{"formula": "MnNd₂BaSeS₄", "sg": "I4/mcm", "xc": "r²SCAN", "conventional cell volume (Z = 4) [Å³]": 883.4}
{"formula": "NbAs₂", "sg": "C2/m", "xc": "r2SCAN+rVV10", "conventional cell volume (12 atoms) [Å³]": 216.5}